Simulation summary

We ran PBEsol, harmonic on orthorhombic La$_{3}$ZnSn$_{2}$ (Cmcm, no. 63) (element: Zn) and found that its top-to-bottom frequency ratio of the lowest-lying gap in the PBEsol phonon spectrum (1 when there is no gap) is 1, its phonon zero-point energy (ZPE) with the PBEsol functional is 18.2 meV/atom, its PBEsol vibrational entropy S$_{vib}$ at 298 K is 274.2 J/(mol K), its average Zn vibrational frequency (PBEsol) is 110 cm⁻¹, its mean force constant of Zn (PBEsol) is 51 N/m and its one-dimensional root mean square displacement of zinc atoms at 0 K (PBEsol) is 0.052 Å.
We ran PBEsol, harmonic on tetragonal Sc$_{8}$Te (I4/mmm, no. 139) and found that its top-to-bottom frequency ratio of the lowest-lying gap in the PBEsol phonon spectrum (1 when there is no gap) is 1, its phonon zero-point energy (ZPE) with the PBEsol functional is 27.9 meV/atom and its PBEsol vibrational entropy S$_{vib}$ at 298 K is 315.0 J/(mol K).
When cubic OsTeSe (P2$_{1}$3, no. 198) (element: Te) is calculated with PBEsol, harmonic, the top-to-bottom frequency ratio of the lowest-lying gap in the PBEsol phonon spectrum (1 when there is no gap) is 1.12, the phonon zero-point energy (ZPE) with the PBEsol functional is 32.9 meV/atom, the PBEsol vibrational entropy S$_{vib}$ at 298 K is 93.3 J/(mol K), the average Te vibrational frequency (PBEsol) is 171 cm⁻¹, the mean force constant of Te (PBEsol) is 239 N/m and the one-dimensional root mean square displacement of tellurium atoms at 0 K (PBEsol) is 0.0296 Å.